Calculated properties

At the r2SCAN+U level, the (100) surface of ZnV3O7 [Pnma] shows an anion-site hydrogen adsorption energy ΔE_ads of -0.09 eV.